TiSn₃S₆Se₂ (P3̄m1), neutral S self-interstitial, supercell of 36 atoms by r²SCAN+D3(BJ) → maximum atomic displacement in the host lattice 0.622 angstrom